Computed values

Q: What does r2SCAN give for the lithium neodymium titanium oxide LiNdTi2O6 (Pmc2_1)?
A: The low-frequency dielectric constant is 35.4.
In experiments on Li0.5Nd0.5TiO3 (alloy), the static permittivity is 82 (ceramic, microwave frequency).

Task: estimate the r²SCAN + SOC result for MgCr2O10P2 (P-1).
Answer: spin magnetisation 0.29 T

Task: estimate the r²SCAN shifted to the HSE06 gap result for Li2Ba2US5 (C2/m).
Answer: calculated absorption onset relative to the band gap 0.15 eV, direct-transition absorption onset at α = 10 × 10⁴ cm⁻¹ 2.95 eV, α_dir(589 nm) 0.00 per μm and ideal solar cell efficiency for a 0.5 μm thick absorber with direct absorption only 13.0 %

Q: What does r²SCAN+rVV10 give for Al2O3-doped TiO2 glass (9.9 mol% Al2O3) (remark: a learned potential made the glass)?
A: The density d is 3.81 g/cc.

Task: estimate the r2SCAN result for Ni3Sn-type Rh3Mo.
Answer: plasma energy ħω_p along a 4.9 eV and c-axis plasma frequency 5.0 eV

Task: estimate the r2SCAN result for Hf6BP2 (P-62m).
Answer: reflectance at 450 nm 56 %, reflectance at 550 nm 57 %, reflectance at 633 nm 58 % and reflectance at 650 nm 58 %

Q: What does r²SCAN+rVV10 give for Ru3Si (Fm-3m)?
A: The total magnetic moment per atom is 0.74 μ_B/atom.

Q: What does r2SCAN give for Ti2RuSi2 (Immm) (+0.8% biaxial strain in the (001) plane)?
A: The lowest zone-centre optic mode frequency (negative when imaginary) is 150.1 cm-1.

Task: estimate the HSE06 + SOC result for Ge2As2Te5 (P-3m1).
Answer: S_undoped(300 K) 17 μV K⁻¹, S_undoped(600 K) -12 μV K⁻¹ and S_undoped(900 K) -36 μV K⁻¹

Task: estimate the r²SCAN with HSE06 band edges result for a vanadium-site vacancy in strontium vanadium nitride Sr2VN3 (C2/c) (remark: further charges may be stable).
Answer: zero-phonon line energy E_ZPL for capture of an electron by the defect with charge +3 1.33 eV, Franck-Condon shift d_FC for capture of an electron by a center of charge +3 0.41 eV, ⟨ħω⟩ (e⁻ capture, initial q = +3) 81 meV, Huang–Rhys factor S (lower bound, electron capture, q = +3) 5.0, classical barrier height E_b for radiationless electron capture at defect charge +3 0.53 eV and luminescence peak if a centre of charge +3 captures an electron radiatively 0.92 eV

Task: estimate the r²SCAN+rVV10 result for the Ba-Cu-Al compound Ba2CuAl (R3m).
Answer: magnetic polarization J 0.043 T and Fermi-level spin polarization 25 %

Task: estimate the PET-OMat-S (machine-learned potential) result for the Mn-Pd-Al compound MnPd2Al (P4/mmm) (remark: not the ground state).
Answer: E_form -0.57 eV atom⁻¹

Task: estimate the r2SCAN result for Ga2TiO5 (P21).
Answer: elastic tensor component C44 106 GPa, elastic tensor component C55 63.1 GPa, elastic tensor component C66 75.7 GPa, elastic tensor component C15 7.2 GPa, elastic tensor component C25 -19.0 GPa and elastic tensor component C35 -3.2 GPa

Task: estimate the r2SCAN result for the Ag-Zn-Al compound AgZnAl (P3m1).
Answer: avg. Bader vol. (Ag) 18.3 Å³, avg. Bader vol. (Zn) 14.6 Å³ and avg. Bader vol. (Al) 14.5 Å³

Task: estimate the PET-MAD-S 1.6 (machine-learned potential) result for TaTiSi (I4/mmm).
Answer: lowest zone-centre optic mode frequency (negative when imaginary) 94.82 cm-1

Task: estimate the r2SCAN result for the strontium tantalum nitride Sr5TaN5 (Pbcm).
Answer: energy offset between the first and second valence bands 0.00 eV